Computed values

compound & symmetry & theory & remark & total spin moment [μB/formula unit] \\
\hline
TaScN$_2$ & P6$_3$/mmc & r2SCAN+rVV10 & - & 0.00 \\
Ni$_3$Ce$_7$ & P6$_3$mc & r2SCAN+rVV10 & it relaxed far from the starting structure; in its own antiferromagnetic order & 0.00 \\
PtVS$_4$ & P2/m & rev-vdW-DF2 & another spin order may be lower & 1.05 \\
Gd$_6$C$_2$O$_3$N & C2/m & DFT-r2SCAN & - & 0.00 \\
YMoGe & P4/nmm & DFT (LDA) & - & 0.00 \\
hexagonal FeGe & P6/mmm & DFT-PBE & other calculations of this phase find no net moment & 1.33 \\
Co$_2$LiF$_8$ & P-1 & r2SCAN+U & - & 0.00 \\
YBi3Cr4O14 & R-3m & PBE+U & another spin order may be lower & 8.01 \\
C3O2S2F4 & P21/c & r2SCAN+rVV10 & - & 0.00 \\
CrCaLi$_3$N$_3$ & R-3 & DFT-r2SCAN & - & 0.00 \\
Ce3NbO4S3 & Pbam & DFT-r2SCAN & - & 3.00 \\
Ba2SrGe2 & C2/c & DFT-r2SCAN & - & 0.00 \\
Zn$_3$CuMg & Cm & DFT-r2SCAN & - & 0.00 \\
Pt$_2$MgGe & Pnma & r2SCAN+rVV10 & - & 0.00 \\
TiFeSr$_2$O$_6$ & P4/mmm & r2SCAN+U & - & 0.00 \\
LaRhB & Cmmm & DFT-r2SCAN & - & 0.00 \\
LuBF$_6$ & P-4 & DFT-r2SCAN & - & 0.00 \\
Cr$_2$PbBaO$_5$ & P4/mmm & r2SCAN+U & - & 0.00 \\
Hg$_5$O$_4$I$_2$ & P-1 & r2SCAN+D4 & - & 0.00 \\
Rh$_2$CaO$_6$ & P-31m & DFT-PBEsol & other calculations of this phase find no net moment & 1.88 \\
InBiLi$_2$Te$_4$ & I-42m & r2SCAN+rVV10 & - & 0.00 \\
MnTe & Cmc2$_1$ & DFT-HSE06 & - & 0.00 \\
Pd$_8$CuCo & Cmmm & SOGGA & another spin order may be lower & 4.20 \\
Mn3Sn2S2 & R-3m & DFT-r2SCAN & - & 10.17 \\